Computed values

With r2SCAN meta-GGA, we obtain for rhombohedral Mg$_2$InCr$_3$S$_8$ [R$\bar{3}$m] (600 K) a median free path of the heat carriers of 54 nm, a median group speed of heat-conducting phonon modes of 3.0 km/s and a thermal-conductivity-weighted median phonon lifetime of 18 ps. With HSE06 hybrid DFT, we obtain for Ac2PH2I [P-3m1] a calculated band-gap energy of 2.21 eV. With r2SCAN meta-GGA, we obtain for monoclinic Nb$_{10}$Mo [C2/m] a mean net atomic charge of Nb from Bader analysis of 0.08 e and a mean net atomic charge of Mo from Bader analysis of -0.76 e. Calculations on orthorhombic GaB$_4$As$_5$ [Imm2] with PET-OMat-S (machine-learned potential) yield a formation enthalpy of 0.03 eV atom⁻¹. With r2SCAN meta-GGA, we obtain for the (111) face of cubic IrGe$_2$ [Fm$\bar{3}$m] a workfunction of 4.77 eV. With r2SCAN+rVV10, we obtain for the 119Sn Mössbauer spectrum of AuSn4Te5 [I4/mmm] a mean isomer shift δ with respect to CaSnO$_3$ or SnO$_2$ of 3.30 mm/s. Calculations on MgFeInO4 [Imma] (at 600 K) with r2SCAN+U yield a frequency at which the normalised accumulated lattice thermal conductivity reaches 50% of 66 1/cm and a frequency at which the normalised accumulated lattice thermal conductivity reaches 90% of 188 1/cm. With r2SCAN meta-GGA, we obtain for Ag5S2F [Cm] an imaginary part of the interband dielectric function at 3 eV of 5.9 and an imaginary part of the interband dielectric function at 5 eV of 6.4. Calculations on tetragonal NbRu$_2$Al$_3$ [P4/mmm] (+3.38% [001]/[100] shear strain) with GGA-PBEsol yield a DOS within ~0.2 eV of E$_F$ of 0.741 states/eV per atom, a strain energy per atom of 6.309 meV per atom and a σ$_{shear}$ of 4.215 GPa. Calculations on rhombohedral Ca$_3$Pd$_2$Cu$_7$ [R$\bar{3}$m] with r2SCAN meta-GGA yield a volume-normalized absorption cross section of a small nanosphere in water (400–700 nm) of 26 μm²/μm³ and a volume-normalized absorption cross section of a small nanosphere in water (700–1350 nm) of 5.1 μm²/μm³. Calculations on Ca4As2S [I-42d] (at 300 K) with r2SCAN meta-GGA yield a percentage ratio of third-order to harmonic forces under classical thermal sampling of 17, a percentage contribution of four-phonon processes to the scattering of heat-carrying phonons of 16 and a percent of lattice heat conduction due to interband phonon tunneling of 18. Calculations on tetragonal YSc$_2$Au$_2$ [P4/mbm] with r2SCAN meta-GGA yield an imaginary part of the interband dielectric function at 0.5 eV of 63, an imaginary part of the interband dielectric function at 0.75 eV of 48, an imaginary part of the interband dielectric function at 1 eV of 48, an imaginary part of the interband dielectric function at 1.25 eV of 39, an imaginary part of the interband dielectric function at 1.5 eV of 28 and an imaginary part of the interband dielectric function at 2 eV of 14. With r2SCAN+rVV10+SOC, we obtain for a 2D sheet of monoclinic Ge$_4$SSe$_2$Te [Pm] (3-layer) (remark: doubtful) a surface EA of 3.58 eV. With r2SCAN meta-GGA, we obtain for Ca6Mg2O [Fm-3m] a Drude plasma frequency of 3.0 eV, a ⟨v_F²⟩^(1/2) of 0.32 ×10⁶ m/s, a spin-summed density of states at the Fermi energy of 1.00 per eV per atom, a λ of 0.31, a transport electron-phonon coupling constant of 0.34 and an energy below which phonons contribute 50% of the transport coupling constant λ$_{tr}$ of 18 meV. Calculations on Tl2PbHfSe4 [C2/c] with r2SCAN+rVV10 yield a first-order pressure coefficient of the electronic gap of -63.0 meV/GPa, a calculated dE_g/d ln V of 2.76 eV, a calculated derivative of the smallest direct gap with respect to ln V of 2.47 eV and a B of 43.8 GPa. Calculations on hexagonal Y$_3$CrAl$_3$Sn$_2$ [P$\bar{6}$2m] with r2SCAN meta-GGA yield an abs(m$_{spin}$) on Cr (SOC) of 3.23 μ_B. Calculations on monoclinic Ga$_2$O$_3$ with the study of doping limits (r2SCAN, against HSE06's band edges) yield an n-type pinning energy below the CBM of -0.83 eV. Calculations on Na2Pb(SeO4)2 [R-3m] with r2SCAN shifted to the HSE06 gap + SOC yield a zero-frequency electronic refractive index of 1.82, a clamped-ion dielectric permittivity ε(∞) of 3.33, a n at 589 nm of 1.86, a long-wavelength Δn of 0.005, a 589 nm birefringence of 0.003 and an Abbe number of 36. Calculations on orthorhombic Mo$_{12}$Al$_3$Si [Pmmm] with r2SCAN meta-GGA yield a volume per atom of 15.0 Å3/atom. With HSE06 hybrid DFT, we obtain for cubic Sr$_7$LaFe$_8$O$_{24}$ [Pm$\bar{3}$m] a calculated band-gap energy of 0.00 eV. Calculations on a zinc-for-scandium substitution ($\mathrm{Zn_{Sc}}$) in orthorhombic Sc$_2$Te$_3$ [Fddd] (16g (0.12, 0.12, 0.04)) with r2SCAN+rVV10 with HSE06 band edges yield a (0/-1) thermodynamic transition level above the valence band edge of 0.01 eV and a (0/-1) thermodynamic transition level below the conduction band edge of 0.59 eV. Calculations on tetragonal YPtP$_2$ [I$\bar{4}$m2] with GGA-PBEsol yield a formation enthalpy of -1.15 eV atom⁻¹. Calculations on monoclinic Pd$_3$Ag$_8$ [C2/m] with r2SCAN meta-GGA yield an average interband ε₂ between 800 and 2500 nm of 20. Calculations on interstitial Al in PKU-5 (Al4B6O15) with r2SCAN with HSE06 band edges (remark: further charges may be stable) yield a zero-phonon line energy E$_{ZPL}$ for capture of an electron by the defect with charge +3 of 4.33 eV, a Franck–Condon relaxation energy on electron trapping by the +3 charge state of 2.22 eV, a mean phonon energy E$_{ph}$ for capture of an electron by the +3 charge state of 48 meV, a Huang–Rhys factor (lower bound) for electron capture in the +3 charge state of 46.2, a classical barrier for nonradiative electron capture in the +3 charge state of 0.50 eV and a luminescence band maximum for radiative capture of an electron by the defect with charge +3 of 2.12 eV. Calculations on tetragonal Ba$_2$HBr$_2$F [P$\bar{4}$m2] with r2SCAN+rVV10 yield a conduction-band effective mass of 0.56 m_e. With HSE06 hybrid DFT, we obtain for tetragonal Tl$_2$MoBr$_6$ [I4/m] a calculated band-gap energy of 0.90 eV. Calculations on YAu8 [I4/mmm] with r2SCAN meta-GGA yield an Au–Au nearest-neighbor distance of 2.88 angstrom and a minimum Y–Au interatomic distance of 2.93 angstrom. Calculations on Ag2AlGaO4 [P-3m1] (3 + 3 superlattice) with MACE-MPA-0 (machine-learned potential) yield a VRH shear modulus G of 61.24 GPa, a modulus of elasticity (Hill average) of 161.3 GPa and a Hill-averaged Poisson ratio of 0.317. With r2SCAN+rVV10, we obtain for MnSbS2Br [C2/m] an electron effective mass m$_e$* along the b direction of 0.22 m_e, an electron effective mass along a direction 25° from the reciprocal axis c* of 0.93 m_e and an effective electron mass at 11° to the [10$\bar{1}$] direction of 5.8 m_e. With r2SCAN meta-GGA, we obtain for orthorhombic ScIn$_2$ [Pnma] an EFG V$_{zz}$ (Sc) of -0.65 ×10²¹ V/m², an asymmetry parameter η of the Sc EFG tensor of 0.50, a magnitude of e²qQ/h at the Sc site of 3.43 MHz and a highest-frequency Sc NQR line of 0.717 MHz. With HSE06 hybrid DFT, we obtain for K4TcO4 [C2/m] a calculated min. direct gap of 1.82 eV. With r2SCAN meta-GGA, we obtain for the (111) face of monoclinic Ba$_3$RuO$_6$ [P2$_1$/c] a surface energy σ of 0.49 J/m^2.